Task: estimate the DFT (r2SCAN) result for rubidium fluorosulfite (space group P2$_{1}$/m).
Answer: average on-site force constant of Rb 33 N/m, average on-site force constant of S 748 N/m, average on-site force constant of O 337 N/m and average on-site force constant of F 79 N/m